crystal, space group, system, theory, remark, result
Nb₆AlSb, #200, -, DFT-r2SCAN, -, volume 17.9 Å³ per atom
C₄H₄Br₂N₂, #2, -, r²SCAN+rVV10, -, formation energy 0.02 eV per atom
Sr3Au4Si2, C2/m, -, DFT-r2SCAN, -, resistivity times mean free path along worst axis 109 ×10⁻¹⁶ Ω m²
La₁₂Ni₂₃Rh₃₆Be, #187, -, DFT-PBEsol, -, net magnetic moment 0.00 μB per atom
Hf₃Zr₃GaBi₂, #189, -, DFT-r2SCAN, -, reflectance (450 nm) 41 %; reflectance (550 nm) 50 %; reflectance (633 nm) 57 %; reflectance (650 nm) 56 %
C₁₄H₁₂CdO₇, #46, -, r²SCAN+rVV10, -, mean Bader charge (Cd) 1.39 e; mean Bader charge (H) 0.27 e; mean Bader charge (C) 0.29 e; mean Bader charge (O) -1.24 e
Pb₄CuSe₄Cl, #156, -, HSEsol, -, calculated band gap 1.00 eV
Ni₃Cu₇, #12, -, DFT-r2SCAN, "metallic, and in good metals electrons carry most of the heat", bulk over shear modulus 2.81; longitudinal sound speed 5.39 km/s; transverse sound speed 2.65 km/s; mean sound speed 2.97 km/s; Debye temperature 397 K; minimum lattice thermal conductivity 1.2 W/(m K)
VGaF₃, #221, -, r²SCAN0, -, calculated band gap 2.99 eV
NaCu₂UCl₈, #2, -, r²SCAN+U, -, electron density of states mass 10 m_e; effective density of conduction states at 300 K 8.4e+20 per cm³; distance to the next conduction band of its spin 1.01 eV; hole mass 21 m_e; hole density of states mass 9.4 m_e; effective density of valence states at 300 K 7.3e+20 per cm³
4H-ZnS, P63mc, "Cu on Zn's site, site 2b at 1/3 2/3 0.25, in the growth that favours it most", r²SCAN with HSE06 band edges, further charges may be stable, formation energy with Fermi level at valence band top (charge +2) 1.42 eV; formation energy with Fermi level at valence band top (charge 0) 0.59 eV; formation energy with Fermi level at valence band top (charge -1) 1.75 eV
NbPtAl, #194, -, DFT-r2SCAN, -, formation energy -0.76 eV per atom
double perovskite lanthanum zinc titanate, -, -, DFT-r2SCAN, -, mean electron effective mass 4.50 electron masses
Ti2Pd9Ge, P4/mmm, -, DFT-r2SCAN, -, mean interband ε2 from 800 to 2500 nm 46
Ti₃Rh₂Pd₂, #12, -, DFT-r2SCAN, -, "electrons per atom (filled shells, Ti 3d) 2.8; band centre from the Fermi level (filled shells, Ti 3d) -2.53 eV; electrons per atom (filled shells, Rh 4d) 8.3; band centre from the Fermi level (filled shells, Rh 4d) -3.29 eV; electrons per atom (filled shells, Pd 4d) 9.2; band centre from the Fermi level (filled shells, Pd 4d) -3.77 eV"
Sc3As2S, Immm, -, PET-OMAD-S (machine-learned potential), -, lowest optical phonon at the zone centre (negative if imaginary) 109.9 cm⁻¹
C₁₄H₁₂Cl₂N₂O, #2, -, r²SCAN+rVV10, -, bulk modulus 13 GPa
Mg2OS, Pmmn, holes, r²SCAN + SOC, -, highest power factor over relaxation time (300 K) 18 ×10¹⁰ W/(m K² s); highest power factor over relaxation time (600 K) 34 ×10¹⁰ W/(m K² s); highest power factor over relaxation time (900 K) 47 ×10¹⁰ W/(m K² s)
scandium tribromide, #148, -, r²SCAN+rVV10, -, field gradient Vzz (Sc) -0.064 ×10²¹ V/m²; field gradient's asymmetry (Sc) 0.00; quadrupole coupling size (Sc) 0.342 MHz; highest NQR line (Sc) 0.073 MHz; field gradient Vzz (Br) -12.7 ×10²¹ V/m²; field gradient's asymmetry (Br) 0.19
Zr2CuGe2, C2/m, -, DFT-r2SCAN, -, interband ε2 (0.5 eV) 40; interband ε2 (0.75 eV) 27; interband ε2 (1 eV) 27; interband ε2 (1.25 eV) 26; interband ε2 (1.5 eV) 23; interband ε2 (2 eV) 20
Sr₂Sc₃InO₈, #8, -, DFT-HSE06, without LO-TO splitting, highest zone-center phonon frequency 664 cm⁻¹
AgIn₂AsS₂, #119, at 300 K, r²SCAN+rVV10, -, median free path (heat carriers) 8.8 nm; median speed (heat carriers) 1.5 km/s; median lifetime (heat carriers) 6.6 ps
RbOs₂O₆ beta-pyrochlore(210) surface, -, "outermost layer O, subsurface RbO₂, O and Os₂O₂ and, on the other side, outermost layer Os₂O₂, subsurface O", DFT-r2SCAN, -, mean surface energy 0.84 J/m²; mean tensile surface stress averaged over directions 0.0 N/m
rhombohedral Bi₂Se₃(0001) covered by SiO₂(001) (P4₁2₁2), -, -, r²SCAN+rVV10, -, work of separation 0.227 J/m²; shortest distance across 2.12 Å; interface dipole 0.610 eV
Ga26SnN27, Fm-3m, -, r²SCANh, -, volume 9.5 Å³ per atom
K₃NaSn₃Se₈, #125, -, r²SCAN+rVV10, -, electron mass (in the ab plane) 0.64 m_e; electron mass (along c) 0.32 m_e
NaNdPdO₃(001) surface, #12, -, DFT-r2SCAN, 4f levels left out, surface ionization energy 3.69 eV
Mo₂Nb₂CN₃, #25, -, vdW-DF-cx, -, density of states within about 0.2 eV of the Fermi level 0.269 states/eV per atom
1L PdSe₂/Re(101̄0), -, -, r²SCAN+rVV10, the sheet didn't stay whole, unrelaxed work of separation 5.071 J/m²; spacing 1.629 Å; work function of the contact 4.812 eV; change of vacuum level on adding the sheet 0.519 eV
C₂₂H₂₆Cd₂N₈O₁₈, #2, -, r²SCAN+rVV10, -, field gradient Vzz (Cd) 8.00 ×10²¹ V/m²; field gradient's asymmetry (Cd) 0.43
Mn₂CoSn₃(010) surface, #65, -, DFT-r2SCAN, -, surface energy 0.99 J/m²
In4BiSb3, P-43m, +2.4% uniaxial strain along [001], vdW-DF2, -, lowest optical phonon at the zone centre (negative if imaginary) 28.95 cm⁻¹